First-principles data

Ni5S (C2/m) was studied in PBEsol, where its atomic volume equals 10.5 Å³ per atom.